Calculated properties

1. orthorhombic antimony selenide (#62), carriers: electrons: HSE06 with spin-orbit coupling where it matters, at 300 K density-of-states mass of the electrons in HSE06 0.97 mₑ
2. ZnSi2Se (R3m): HSE06 with spin-orbit coupling where it matters, at 300 K density-of-states mass of the electrons in HSE06 0.63 mₑ
3. Ra₂DyNbO₆ (#225): DFT-HSE06 (remark: without spin-orbit coupling) density-of-states mass of the electrons in HSE06 3.33 mₑ, complexity factor of the electrons in HSE06 10.1, electron mass in HSE06, in the lightest direction 0.71 mₑ, electron mass in HSE06, in the heaviest direction 0.71 mₑ, least vertical distance from the electrons' band to the next, near its edge, in HSE06 0.00 eV, assured complexity factor of the electrons in HSE06 8.1
4. antimony trifluoride (#40): HSE06 with spin-orbit coupling where it matters, at 300 K density-of-states mass of the electrons in HSE06 4.62 mₑ
5. Ba2SrUO6 (R-3): HSE06 with spin-orbit coupling where it matters, at 300 K density-of-states mass of the electrons in HSE06 42.70 mₑ
6. K₂Zn₃S₄ (#72): HSE06 with spin-orbit coupling where it matters, at 300 K density-of-states mass of the electrons in HSE06 0.27 mₑ